## Cs3PuF7 (Cm, no. 8)
r2SCAN results
magnetisation: 0.17 T

## In4P2AsSb (P3m1)
PBEsol results
elastic constant C44: 21.06 GPa
Poisson's ratio (Hill average): 0.307
Vickers hardness (empirical estimate): 3.730 GPa
longitudinal speed of sound in a polycrystal: 4.098 km/s
transverse speed of sound in a polycrystal: 2.164 km/s
elastic Debye temperature: 236.5 K

## beta-gallium(III) oxide, N on the O site next to Al on the Ga site
HSE06 results
remark: Al_Ga–N_O(+5) may not be converged; the host may rearrange around Al_Ga–N_O(+5); shallow levels aren't counted
highest stable charge: 5 e

## Ba2Zn2Sb2O (P63/mmc, no. 194)
r2SCAN+rVV10 shifted to the HSE06 gap results
calculated onset above band gap: 0.34 eV
onset of direct absorption at 10 per μm: 2.25 eV
direct absorption at 589 nm: 7.0 per μm
efficiency of an ideal solar cell 0.5 μm thick by direct absorption: 22.6 %